Pd7B3 (space group P63mc), (10-10) surface by r2SCAN => r2SCAN energy change on adsorption of H2O without dissociation -0.51 eV